Computed values

Q: What does HSE06 + SOC give for electrons in the conduction band of orthorhombic LaTaO4 (lanthanum tantalate) (space group Pbca)?
A: The Seebeck coefficient α for a doping density of 1e+18/cm³ at 600 K is -604 μV/K, the Seebeck coefficient α for a doping density of 1e+19/cm³ at 600 K is -406 μV/K, the Seebeck coefficient α for a doping density of 1e+20/cm³ at 600 K is -208 μV/K and the Seebeck coefficient α for a doping density of 1e+21/cm³ at 600 K is -42 μV/K.

Task: estimate the r²SCAN with HSE06 band edges result for N_Se in tetragonal Be2SeS (space group I-42d).
Answer: trap level Et − Ev (1-/0) 0.14 eV and trap depth Ec − Et (1-/0) 3.56 eV